Calculated properties

[DFT-PBEsol] Mg2 Pb2 S3 Se1 [R-3m]: cell volume V (hexagonal axes) = 531.0 Å³, number of atoms in the cell = 24, volume per atom = 22.12 Å³
[SCAN+rVV10] Mn1 Pt1 S4 [P2/m]: cell volume V (Z = 1) = 113.2 Å³
[HSEsol] MoCr3Al2C2 [P3m1]: cell volume V (8 atoms) = 88.60 Å³
[DFT-HSE06] Sc5PdGa4 [P4/mmm]: cell volume V (10 atoms) = 186.5 Å³
[PET-OMat-S (machine-learned potential)] Pb1 Te2 [Pa-3]: cell volume V (Z = 4) = 472.3 Å³
[rev-vdW-DF2] S2 Se4 Ta2 Ti1 [P3m1]: cell volume V = 194.6 Å³, number of formula units Z = 1, volume per atom = 21.62 Å³
[r2SCAN+rVV10] Ga1 Na1 P1 [C2/m]: cell volume V (36 atoms) = 785.5 Å³
[DFT (LDA)] Y2ScMg [P4mm]: cell volume V = 102.9 Å³, number of formula units Z = 1, volume per atom = 25.73 Å³